Computed values

Crystal  Symmetry  Functional  Magnetic moment [μB per atom]
Cs3CaCu2F9  P-3m1  DFT-r2SCAN  0.13